{"formula": "In₈AuCu₇Te₁₆", "sg": "I4̄", "xc": "HSEsol", "unit cell volume (Z = 2) [Å³]": 1905}
{"formula": "SrBaRaSe₃", "sg": "C2/m", "xc": "r2SCAN", "conventional cell volume [Å³]": 860.2, "number of formula units Z": 4}
{"formula": "Zr₃SiB₅", "sg": "Cmcm", "xc": "r2SCAN", "unit cell volume (36 atoms) [Å³]": 416.2, "volume per atom [Å³]": 11.56}
{"formula": "VRbCl₃", "sg": "P6₃/mmc", "xc": "MACE-MPA-0 (machine-learned potential)", "remark": "not the ground state", "conventional cell volume [Å³]": 266.6, "number of atoms in the cell": 10}
{"formula": "Ba3SiBr2", "sg": "Immm", "xc": "r2SCAN", "cell volume [Å³]": 473.3, "number of atoms in the cell": 12}
{"formula": "V4O5(AsO4)2", "sg": "P1", "xc": "r2SCAN", "cell volume V [Å³]": 209.0, "number of formula units Z": 1}
{"formula": "NaAl2TaN4", "sg": "P-3m1", "xc": "r²SCAN+rVV10", "cell volume [Å³]": 90.64, "number of formula units Z": 1}
{"formula": "lanthanum tantalate", "sg": "P2/c", "xc": "PBEsol", "cell volume [Å³]": 162.7, "number of atoms in the cell": 12}
{"formula": "Al₂AgLaSi", "sg": "Imm2", "xc": "r2SCAN", "unit cell volume [Å³]": 201.8, "number of formula units Z": 2}
{"formula": "CdHg5Te6", "sg": "P1", "xc": "r2SCAN", "volume of the unit cell (Z = 1) [Å³]": 390.2}
{"formula": "CaHfTi2O7", "sg": "P-1", "xc": "r2SCAN", "cell volume V (Z = 4) [Å³]": 503.8}
{"formula": "Hf2RuN3", "sg": "I4/mmm", "xc": "LDA", "cell volume V (12 atoms) [Å³]": 128.6}
{"formula": "ZnSiSbAs", "sg": "I2₁2₁2₁", "xc": "r²SCAN+rVV10", "unit cell volume [Å³]": 385.8, "number of formula units Z": 4, "volume per atom [Å³]": 24.11}
{"formula": "Cu₃Co₃Sb₂", "sg": "Amm2", "xc": "PET-OMat-S (machine-learned potential)", "volume of the unit cell (Z = 2) [Å³]": 217.1}
{"formula": "GaIr₄Sc₅", "sg": "P4/mmm", "xc": "r2SCAN", "cell volume V (10 atoms) [Å³]": 169.8, "volume per atom [Å³]": 16.98}
{"formula": "PbIr2O6", "sg": "P-31m", "xc": "r2SCAN", "unit cell volume [Å³]": 121.8, "number of formula units Z": 1, "volume per atom [Å³]": 13.53}
{"formula": "NiYKO₃", "sg": "Imm2", "xc": "PET-OMAD-S (machine-learned potential)", "unit cell volume (12 atoms) [Å³]": 152.2}
{"formula": "Hg₃Zr₂Hf", "sg": "I4/mmm", "xc": "r2SCAN", "unit cell volume (24 atoms) [Å³]": 509.8}
{"formula": "NiCs₂Cl₅", "sg": "I4mm", "xc": "SevenNet-l3i5+D3(BJ) (machine-learned potential)", "unit cell volume [Å³]": 523.7, "number of atoms in the cell": 16}
{"formula": "V₃Ti₃CN₅", "sg": "P3m1", "xc": "PBEsol", "unit cell volume (Z = 1) [Å³]": 107.4}
{"formula": "AlB5N6", "sg": "P31m", "xc": "MACE-MPA-0+D3(BJ) (machine-learned potential)", "cell volume (12 atoms) [Å³]": 77.33}
{"formula": "WNb₄Si₅", "sg": "R3̄m", "xc": "PBE", "cell volume (hexagonal axes) [Å³]": 504.2, "number of formula units Z": 3}
{"formula": "VWNbC3", "sg": "Imm2", "xc": "PBEsol", "cell volume V [Å³]": 120.4, "number of formula units Z": 2, "volume per atom [Å³]": 10.03}
{"formula": "C₈H₁₀BrNO", "sg": "P1̄", "xc": "HSE06+D3", "unit cell volume (42 atoms) [Å³]": 411.7}
{"formula": "CdRb₂Br₂F₂", "sg": "I4/mmm", "xc": "r²SCAN+rVV10", "unit cell volume (Z = 2) [Å³]": 345.9}
{"formula": "AlLa₃", "sg": "Pm3̄m", "xc": "r2SCAN", "unit-cell volume (Z = 1) [Å³]": 124.1}
{"formula": "Mg₂K₃F₇", "sg": "I4/mmm", "xc": "r2SCAN", "volume of the unit cell [Å³]": 332.2, "number of formula units Z": 2}
{"formula": "rhombohedral cesium germanium chloride", "sg": "R3m", "xc": "r2SCAN", "conventional cell volume (hexagonal axes, 15 atoms) [Å³]": 489.5}
{"formula": "trinickel tetrasulfide", "sg": "Fd3̄m", "xc": "LDA", "unit cell volume (Z = 8) [Å³]": 793.4}
{"formula": "Zr2SSe2Te", "sg": "Cm", "xc": "vdW-DF-C09", "unit cell volume [Å³]": 302.7, "number of formula units Z": 2, "volume per atom [Å³]": 25.22}
{"formula": "ZrNbRu", "sg": "I4mm", "xc": "HISS", "cell volume V (6 atoms) [Å³]": 105.0}
{"formula": "cubic zinc telluride", "xc": "r2SCAN", "cell volume V [Å³]": 226.6, "number of formula units Z": 4, "volume per atom [Å³]": 28.33}